DFT results

1. CsCl-type MgPd: r2SCAN, harmonic band-edge frequency ratio f_upper/f_lower of the first phononic bandgap calculated with r2SCAN (1 if no gap exists) 1.69, ZPVE (r²SCAN) 33.7 meV/atom, vibrational entropy S_vib at 298 K (r2SCAN) 65.0 J/(mol K)
2. NbN (P-62m): r2SCAN, harmonic band-edge frequency ratio f_upper/f_lower of the first phononic bandgap calculated with r2SCAN (1 if no gap exists) 1.56, ZPVE (r²SCAN) 77.4 meV/atom, vibrational entropy S_vib at 298 K (r2SCAN) 30.0 J/(mol K), harmonic vibrational heat capacity per unit volume at 298 K calculated with r2SCAN 2.562 MJ/(m³·K); vs experimental value: NbN (phase not stated): standard entropy 34.5 J/(mol K) (298 K)
3. rock-salt ScAs (Fm-3m), at: L: r2SCAN, harmonic band-edge frequency ratio f_upper/f_lower of the first phononic bandgap calculated with r2SCAN (1 if no gap exists) 1, ZPVE (r²SCAN) 34.7 meV/atom, vibrational entropy S_vib at 298 K (r2SCAN) 59.4 J/(mol K), ω_min(L) from r2SCAN (negative if imaginary) 167 cm⁻¹
4. SrIr2P2 (P3221): r2SCAN, harmonic band-edge frequency ratio f_upper/f_lower of the first phononic bandgap calculated with r2SCAN (1 if no gap exists) 1.56, ZPVE (r²SCAN) 41.4 meV/atom, vibrational entropy S_vib at 298 K (r2SCAN) 147.0 J/(mol K)
5. Cs2Te2 (Pbam): r2SCAN, harmonic band-edge frequency ratio f_upper/f_lower of the first phononic bandgap calculated with r2SCAN (1 if no gap exists) 1.82, ZPVE (r²SCAN) 11.9 meV/atom, vibrational entropy S_vib at 298 K (r2SCAN) 230.4 J/(mol K)
6. ScAl2N3 (Cmc21): r2SCAN, harmonic band-edge frequency ratio f_upper/f_lower of the first phononic bandgap calculated with r2SCAN (1 if no gap exists) 1.01, ZPVE (r²SCAN) 88.6 meV/atom, vibrational entropy S_vib at 298 K (r2SCAN) 73.8 J/(mol K)
7. ScAgIn2 (P4/mmm): r2SCAN, harmonic band-edge frequency ratio f_upper/f_lower of the first phononic bandgap calculated with r2SCAN (1 if no gap exists) 1.23, ZPVE (r²SCAN) 21.5 meV/atom, vibrational entropy S_vib at 298 K (r2SCAN) 170.0 J/(mol K)
8. Cu3SeBr2 (Imm2): r2SCAN, harmonic band-edge frequency ratio f_upper/f_lower of the first phononic bandgap calculated with r2SCAN (1 if no gap exists) 1.06, ZPVE (r²SCAN) 23.1 meV/atom, vibrational entropy S_vib at 298 K (r2SCAN) 253.8 J/(mol K)
9. ilmenite-type CuVO3 (R-3), element: Cu: r2SCAN, harmonic band-edge frequency ratio f_upper/f_lower of the first phononic bandgap calculated with r2SCAN (1 if no gap exists) 1.04, ZPVE (r²SCAN) 65.6 meV/atom, vibrational entropy S_vib at 298 K (r2SCAN) 98.0 J/(mol K), average vibrational frequency of Cu (r2SCAN) 141 cm⁻¹, Cu-sublattice mean force constant at the r2SCAN level 86 N/m, one-dimensional root-mean-square displacement of copper at 0 K from r2SCAN 0.0462 Å
10. Pt2InBi (P-6m2): r2SCAN, harmonic band-edge frequency ratio f_upper/f_lower of the first phononic bandgap calculated with r2SCAN (1 if no gap exists) 1, ZPVE (r²SCAN) 18.9 meV/atom, vibrational entropy S_vib at 298 K (r2SCAN) 179.6 J/(mol K)
11. BiMg16Si7O31F (R3m): r2SCAN, harmonic band-edge frequency ratio f_upper/f_lower of the first phononic bandgap calculated with r2SCAN (1 if no gap exists) 1.08, ZPVE (r²SCAN) 85.0 meV/atom, vibrational entropy S_vib at 298 K (r2SCAN) 734 J/(mol K)
12. Ac4Bi2MgO4 (I4/mmm): r2SCAN, harmonic band-edge frequency ratio f_upper/f_lower of the first phononic bandgap calculated with r2SCAN (1 if no gap exists) 1, ZPVE (r²SCAN) 35.1 meV/atom, vibrational entropy S_vib at 298 K (r2SCAN) 388 J/(mol K)
13. Ag2CdGeS4 (Pmn21): r2SCAN, harmonic band-edge frequency ratio f_upper/f_lower of the first phononic bandgap calculated with r2SCAN (1 if no gap exists) 1.19, ZPVE (r²SCAN) 33.5 meV/atom, vibrational entropy S_vib at 298 K (r2SCAN) 295.2 J/(mol K)
14. CaPd4Ge2 (P42/mnm), element: Pd: r2SCAN, harmonic band-edge frequency ratio f_upper/f_lower of the first phononic bandgap calculated with r2SCAN (1 if no gap exists) 1, ZPVE (r²SCAN) 27.0 meV/atom, vibrational entropy S_vib at 298 K (r2SCAN) 255.5 J/(mol K), average vibrational frequency of Pd (r2SCAN) 127 cm⁻¹, Pd-sublattice mean force constant at the r2SCAN level 116 N/m, one-dimensional root-mean-square displacement of palladium at 0 K from r2SCAN 0.0384 Å
15. ordered Ba0.875Ca0.125WO4 (I-4): r2SCAN, harmonic band-edge frequency ratio f_upper/f_lower of the first phononic bandgap calculated with r2SCAN (1 if no gap exists) 1.2, ZPVE (r²SCAN) 63.8 meV/atom, vibrational entropy S_vib at 298 K (r2SCAN) 153.6 J/(mol K)
16. delta-Pd2Al3: r2SCAN, harmonic band-edge frequency ratio f_upper/f_lower of the first phononic bandgap calculated with r2SCAN (1 if no gap exists) 1.04, ZPVE (r²SCAN) 39.5 meV/atom, vibrational entropy S_vib at 298 K (r2SCAN) 138.5 J/(mol K)
17. NdZnSbO (P4/nmm), element: Zn: r2SCAN, harmonic band-edge frequency ratio f_upper/f_lower of the first phononic bandgap calculated with r2SCAN (1 if no gap exists) 1.41, ZPVE (r²SCAN) 34.2 meV/atom, vibrational entropy S_vib at 298 K (r2SCAN) 140.0 J/(mol K), average vibrational frequency of Zn (r2SCAN) 121 cm⁻¹, Zn-sublattice mean force constant at the r2SCAN level 65 N/m, one-dimensional root-mean-square displacement of zinc at 0 K from r2SCAN 0.0516 Å
18. Ru7Si8 (R3): r2SCAN, harmonic band-edge frequency ratio f_upper/f_lower of the first phononic bandgap calculated with r2SCAN (1 if no gap exists) 1.11, ZPVE (r²SCAN) 48.7 meV/atom, vibrational entropy S_vib at 298 K (r2SCAN) 344 J/(mol K)
19. RbZn4P3 (P4/mmm): r2SCAN, harmonic band-edge frequency ratio f_upper/f_lower of the first phononic bandgap calculated with r2SCAN (1 if no gap exists) 1, ZPVE (r²SCAN) 30.5 meV/atom, vibrational entropy S_vib at 298 K (r2SCAN) 289.6 J/(mol K)
20. Sr4Al6O12Te sodalite: r2SCAN, harmonic band-edge frequency ratio f_upper/f_lower of the first phononic bandgap calculated with r2SCAN (1 if no gap exists) 1.04, ZPVE (r²SCAN) 74.2 meV/atom, vibrational entropy S_vib at 298 K (r2SCAN) 490 J/(mol K)
21. pyrochlore Y2Ge2O7 (Fd-3m): r2SCAN, harmonic band-edge frequency ratio f_upper/f_lower of the first phononic bandgap calculated with r2SCAN (1 if no gap exists) 1, ZPVE (r²SCAN) 72.1 meV/atom, vibrational entropy S_vib at 298 K (r2SCAN) 184 J/(mol K)
22. ordered Hf0.5Zr0.5N (R-3m): r2SCAN, harmonic band-edge frequency ratio f_upper/f_lower of the first phononic bandgap calculated with r2SCAN (1 if no gap exists) 2.09, ZPVE (r²SCAN) 59.9 meV/atom, vibrational entropy S_vib at 298 K (r2SCAN) 42.6 J/(mol K)
23. Cd2Zn (Fm-3m): r2SCAN, harmonic band-edge frequency ratio f_upper/f_lower of the first phononic bandgap calculated with r2SCAN (1 if no gap exists) 1.27, ZPVE (r²SCAN) 18.1 meV/atom, vibrational entropy S_vib at 298 K (r2SCAN) 140.7 J/(mol K)
24. SrLu3AlSiO9 (P21/c): r2SCAN, harmonic band-edge frequency ratio f_upper/f_lower of the first phononic bandgap calculated with r2SCAN (1 if no gap exists) 1.14, ZPVE (r²SCAN) 71.1 meV/atom, vibrational entropy S_vib at 298 K (r2SCAN) 300 J/(mol K)